1. Hg3SiSe2F6 (P-3m1, No. 164): r2SCAN+D4 volume of the unit cell (12 atoms) 201.4 Å³, volume per atom 16.78 Å³
2. Rh6As3P (Fmm2): PET-MAD-S 1.6 (machine-learned potential) volume of the unit cell 603.2 Å³, number of formula units Z 4